Calculated properties

formula, space group, theory, density [g/cm³], mean distance to the nearest neighbour [Å], lattice constant a [Å], lattice constant c [Å], mean distance from the W site to its 4 nearest neighbours [Å]
WSiC2, P63mc, r²SCAN, 8.402, 1.932, 3.099, 11.21, 2.056